We ran r2SCAN0 on Bi2Mo2O9 in P21/c and found that its cell volume V (104 atoms) is 1528 Å³. We ran r2SCAN on PbCd3Te4 in Pm-3m and found that its unit cell volume (8 atoms) is 238.3 Å³ and its volume per atom is 29.78 Å³. We ran PBEsol on La2Ag2Al in Immm and found that its unit cell volume is 245.6 Å³ and its number of atoms in the cell is 10. We ran PBE on 211 MAX phase Ti2CAl and found that its volume of the unit cell (8 atoms) is 112.0 Å³ and its volume per atom is 14.00 Å³. When Hf4ZrCu in P4/mmm is calculated with LDA, the unit cell volume (6 atoms) is 115.6 Å³. When MnCu3LiSe4 in P-43m is calculated with r2SCAN, the unit cell volume is 182.8 Å³ and the number of formula units Z is 1. We ran HSEsol on BaAl2Te4 in I422 and found that its volume of the conventional unit cell is 479.8 Å³, its number of formula units Z is 2 and its volume per atom is 34.27 Å³. When Pb3Ba in R-3m is calculated with r2SCAN, the unit cell volume (hexagonal axes, Z = 9) is 1231 Å³. When Ga2InAs3 in Imm2 is calculated with PBEsol, the cell volume V (Z = 2) is 295.2 Å³. When MoW2S9 in Cmmm is calculated with GFN1-xTB (tight binding), the unit-cell volume is 660.3 Å³, the number of formula units Z is 2 and the volume per atom is 27.51 Å³. When Zr5HfN6 in P2/m is calculated with PBEsol, the unit cell volume (Z = 1) is 140.7 Å³ and the volume per atom is 11.73 Å³. We ran PBEsol on PbSnLi2Br6 in Pm and found that its cell volume (Z = 1) is 313.7 Å³. We ran PET-OMat-S (machine-learned potential) on Zn2CdO3 in I-4m2 and found that its unit-cell volume is 165.5 Å³, its number of formula units Z is 2 and its volume per atom is 13.79 Å³. We ran SevenNet-0+D3(BJ) (machine-learned potential) on Be2ZnCd3O6 in P1 and found that its unit cell volume is 143.7 Å³ and its number of formula units Z is 1. When CdSnTe2 in P4/mmm is calculated with r2SCAN, the cell volume (Z = 1) is 120.0 Å³. When Cu2Rh3Lu3Mg in Amm2 is calculated with PBEsol, the conventional cell volume is 315.6 Å³ and the number of formula units Z is 2.